| compound | space group | method | remark | net moment [μB/formula unit] |
|---|---|---|---|---|
| rhombohedral NaLaReTcO6 | R3 | r2SCAN meta-GGA | - | 0.00 |
| orthorhombic chromium diarsenide (CrAs2) | Pnnm | PBEsol+SOC | not the ground state | 2.19 |
| tetragonal Ca2Zr2O5Cl2 | I4/mmm | r2SCAN+rVV10 | - | 0.00 |
| hexagonal Li2SmAu3 | P63/mmc | r2SCAN meta-GGA | 4f moments left out | 0.00 |
| MnPd3N | Pm-3m | DFT (PBE) | - | 0.00 |
| orthorhombic Y3Rh2Si3 | Cmcm | r2SCAN meta-GGA | - | 0.00 |
| rhombohedral MgYCo3Cu | R3m | LAK | another spin order may be lower | 3.55 |
| monoclinic CaMnCl4 | P2/m | DFT-LDA | other calculations of this phase find no net moment | 5.00 |